LaMnCuGe2 (space group I-4m2)
functional: r2SCAN
conventional cell volume (Z = 2): 189.4 Å³

NaAlSSe (space group R3m)
functional: revPBE+D3(BJ)
conventional cell volume (hexagonal axes, 12 atoms): 295.2 Å³

Sn2FeNbO6 (space group P4/mmm)
functional: SevenNet-l3i5 (machine-learned potential)
conventional cell volume: 130.7 Å³
number of atoms in the cell: 10

NpSb2 (space group Cmce)
functional: PBEsol
conventional cell volume (Z = 8): 618.3 Å³